Computed values

Compound  Symmetry  Case  Theory  Remark  Result
BaPd(PO₄)₂  R-3  T/K = 600  r²SCAN  -  lattice thermal conductivity along the a axis within a single 100 nm grain 2.6 W m-1 K-1; lattice thermal conductivity along the b axis within a single 100 nm grain 2.6 W m-1 K-1; lattice thermal conductivity κ_L of an individual 100 nm crystallite along the c axis 1.3 W m-1 K-1
Sr₂Ag₃Ga  Pmm2  -  r²SCAN  -  44 component of the elastic stiffness tensor in Voigt notation 14.0 GPa; 55 component of the elastic stiffness tensor in Voigt notation 19.6 GPa; 66 component of the elastic stiffness tensor in Voigt notation 15.9 GPa
RbVN2  Fd-3m  on the lattice of CsVN2  r²SCAN  -  isotropic Poisson ratio (VRH) 0.325; polycrystalline longitudinal sound velocity 6.443 km/s; speed of sound (shear waves, polycrystal) 3.282 km/s; Debye temperature from elastic constants 417.4 K
MnAl₂TiO₆  R3  -  r²SCAN+U  -  EFG tensor eigenvalue V_zz for Mn 5.23 ×10²¹ V/m²; η of the EFG at Mn 0.00; absolute value of eQV_zz/h at the manganese nucleus 41.7 MHz; highest ν_NQR(Mn) 12.5 MHz; EFG tensor eigenvalue V_zz for Ti 3.69 ×10²¹ V/m²; η of the EFG at Ti 0.00
Mn3Ga2Al2  C2/m  (112) surface  r²SCAN  -  surface energy σ 1.14 J/m2
Y₂Au₇Al₁₂  P-3  -  r²SCAN  -  ⟨V_Bader⟩(Y) 16.1 Å^3; ⟨V_Bader⟩(Au) 35.3 Å^3; ⟨V_Bader⟩(Al) 8.5 Å^3
NiSn(BO₃)₂  R-3  -  HSE06  -  calculated minimum direct band gap 5.34 eV; calculated band gap including spin-orbit coupling 5.08 eV
CsRb₂FeCl₅  I4/mcm  -  r²SCAN+U+rVV10  -  average Cs Bader charge 0.87 e; average Rb Bader charge 0.86 e; average Fe Bader charge 1.30 e; average Cl Bader charge -0.78 e
Y₂Ni₄PdGa₃  P-4m2  -  r²SCAN  -  bandwidth of hyperbolic dispersion 0.00 eV; interband ε_2 averaged over 800–2500 nm 43
ZnWO4  P21/c  -  r²SCAN  -  B/G ratio 2.19; longitudinal wave speed c_L 6.18 km/s; S-wave velocity V_S 3.29 km/s; Debye sound velocity v_D 3.68 km/s; Debye temperature θ_D 491 K; theoretical minimum κ_L 1.4 W m-1 K-1
Sr₂ScAlO₅  Ima2  -  r²SCAN  -  ⟨V_Bader⟩(Sr) 16.7 Å^3; ⟨V_Bader⟩(Sc) 8.1 Å^3; ⟨V_Bader⟩(Al) 3.6 Å^3; ⟨V_Bader⟩(O) 15.7 Å^3
ScAu3  I4/mmm  -  r²SCAN  -  3d-projected local density of states at the Fermi level per eV per scandium atom 0.74; 5d-projected local density of states at the Fermi level per eV per gold atom 0.076
SrLaAl2Si2  P-3m1  -  PBEsol  without LO-TO splitting  highest optical phonon frequency at Γ 438 cm-1
Zn3InAlTe6  R3  -  GW (G₀W₀@HSE06)  -  calculated minimum direct band gap 2.346 eV
Mg₃Pt₄Ga  P4/mmm  -  MACE-MPA-0 (machine-learned potential)  -  formation energy from the elements -0.81 eV/atom
TlLa2InO6  P21/c  -  r²SCAN  -  energy above the ground-state hull 23 meV atom⁻¹; cohesive energy 5.45 eV/atom; mass per unit volume 7.86 g/cc; formation enthalpy with spin-orbit coupling -2.501 eV/atom
TaAu5  C2/m  +3% biaxial strain in the (001) plane, other dimensions held  r²SCAN  -  lowest Γ-point phonon frequency excluding acoustic modes (imaginary reported as negative) 14.60 cm-1
tetragonal Zn₂TiO₄  -  Tiᵢ center, optimal growth conditions for forming the defect  r²SCAN with HSE06 band edges  further charges may be stable  formation energy (E_F = E_g/2) -0.38 eV
GeSiC  I-4m2  +1.5% (001) biaxial strain  GFN1-xTB (tight binding)  -  calculated minimum direct band gap 0.652 eV
Cr₃Ge contact to Ga₂AsSb (110)  -  -  r²SCAN  -  areal energy density of the interface 1.78 J/m2
ordered BaAu₂Sn₀.₅Ge₁.₅  P-4m2  recoil-free γ-ray resonance absorption by tin-119  r²SCAN  -  Sn isomer shift δ (vs. CaSnO₃ or SnO₂) 2.16 mm/s; nuclear quadrupole splitting of Sn 1.11 mm/s; EFG tensor eigenvalue V_zz for Sn -13.4 ×10²¹ V/m²; η of the EFG at Sn 0.00
TaV2Mo5  I4/mmm  -  PBEsol  -  DOS within ~0.2 eV of E_F 0.533 states/eV per atom
RuRh3  Pm-3m  -  r²SCAN  -  4d-projected local density of states at the Fermi level per eV per ruthenium atom 1.44; 4d-projected local density of states at the Fermi level per eV per rhodium atom 0.97
NbCoAl  P-62m  -  r²SCAN  -  Curie point 291 K; T_MF 398 K; Curie–Weiss θ 307 K; width of the magnon spectrum 475 meV
α-Tb₂S₃  -  -  r²SCAN  -  mean vibrational wavenumber of the Tb sublattice 110 cm-1; mean vibrational wavenumber of the S sublattice 240 cm-1
K₂AcBiTe₄  P2/m  -  HSE06  -  calculated bandgap energy 2.03 eV
Co₃VSe₄  R3m  -  r²SCAN  -  11 component of the elastic stiffness tensor in Voigt notation 70.0 GPa; 12 component of the elastic stiffness tensor in Voigt notation 26.9 GPa; 13 component of the elastic stiffness tensor in Voigt notation 21.7 GPa; 33 component of the elastic stiffness tensor in Voigt notation 61.5 GPa; 44 component of the elastic stiffness tensor in Voigt notation 24.3 GPa; 14 component of the elastic stiffness tensor in Voigt notation 2.2 GPa
BaCaGeS₄  P2₁/m  holes in the valence band  HSE06 with spin–orbit coupling  -  S (600 K, doping 1e+18 cm⁻³) 650 μV/K; S (600 K, doping 1e+19 cm⁻³) 452 μV/K; S (600 K, doping 1e+20 cm⁻³) 258 μV/K; S (600 K, doping 1e+21 cm⁻³) 79 μV/K
Hf₂VC₂N  Imm2  -  PBEsol  -  formation energy from the elements -1.05 eV/atom
LaNiAs  P-6m2  -  r²SCAN  -  plasma frequency 2.19 eV; rms electron group velocity at E_F 3.53 ×10⁵ m/s; electrical resistivity times electron MFP 38.4 ×10⁻¹⁶ Ω m²; lowest free-carrier plasma energy 1.08 eV; largest intraband plasma frequency 2.57 eV; best-axis ρλ 28.2 ×10⁻¹⁶ Ω m²
C₅H₃NI₂  Fmm2  -  r²SCAN+rVV10  -  electron DOS mass m_de 1.1 m0; effective DOS N_c (T = 300 K) 2.7e+19 cm⁻³; energy separation between the two lowest conduction bands 0.38 eV; m_h* 1.0 m0; density of states effective mass of holes 1.7 m0; effective DOS N_v (T = 300 K) 5.3e+19 cm⁻³
BaSe₂O₆  R3  -  optB86b-vdW  doubtful: it includes the strain energy of another functional's geometry  formation energy from the elements -1.19 eV/atom